Simulation summary

calcium ferrite-type CaAl$_{2}$O$_{4}$
functional: an optimally tuned hybrid (PBE-based)
calculated excess of the least direct gap over the band gap, by the optimally tuned hybrid: 0.00 eV
tuned share of exact exchange at short range: 32.6 %
spread of the Wannier function that it's tuned on: 0.97 Å²